DFT results

crystal, space group, case, method, remark, result
V2NiPt3, "Cmmm, no. 65", -, DFT-r2SCAN, -, mean Bader charge on vanadium atoms 1.24 e; mean Bader charge on nickel atoms 0.13 e; mean Bader charge on platinum atoms -0.87 e
K3Mn2I2Cl5, "I4/mmm, no. 139", -, r2SCAN+U+rVV10, -, mean Bader charge on potassium atoms 0.87 e; mean Bader charge on manganese atoms 1.42 e; mean Bader charge on iodine atoms -0.74 e; mean Bader charge on chlorine atoms -0.79 e
CaZrP, "P4/nmm, no. 129", "(001) surface, 7.7-Å-thick slab", rVV10, doubtful, workfunction 2.4 eV
Pd2TaIn, P4/mmm, -, DFT-r2SCAN, -, elastic shear modulus 54.9 GPa; Young modulus 149 GPa; Poisson's coefficient ν 0.35; ρ 12.6 g/cc; bulk modulus 167 GPa; universal anisotropy index (5G_V/G_R + K_V/K_R − 6) 0.58
Mg2Ga2Al3, C2/m, -, PET-MAD-S 1.6 (machine-learned potential), -, "Voigt–Reuss–Hill shear modulus 28.54 GPa; E_Hill 74.31 GPa; Poisson's ratio (Hill) 0.302; longitudinal sound velocity v_l (polycrystalline) 5.367 km s⁻¹; speed of sound (shear waves, polycrystal) 2.859 km s⁻¹; Debye temperature (elastic) 361.0 K"
Hg3SeS2, "Imm2, no. 44", "carriers: holes, per-atom: 0.1", DFT-r2SCAN, -, superconducting T_c at 0.1 holes/atom (r2SCAN) 0.0 K; superconducting T_c from an anisotropic r2SCAN calculation at a hole concentration of 0.1 per atom 0.0 K; r2SCAN electron-phonon coupling constant λ at a doping of 0.1 holes per atom 0.21; logarithmic average phonon frequency ω_log at 0.1 holes per atom in r2SCAN 6.2 meV
AgCrSnSe4, "Imma, no. 74", at a temperature of 600 K, DFT-r2SCAN, -, force from third-order IFCs as % of that from second-order IFCs at classical thermal displacements 27; percent 4-phonon contribution to τ⁻¹ of heat-carrying phonons 18; tunnelling contribution as a percentage of thermal conductivity 13
Rb2LiCuCl4, Fddd, -, r2SCAN+SOC, -, hole-band spin splitting 0.00 meV; coefficient α of the SOC-induced valence-band spin splitting 0.00 eV Å; conduction-electron spin splitting 0.00 meV; spin-splitting strength α in the conduction band 0.00 eV Å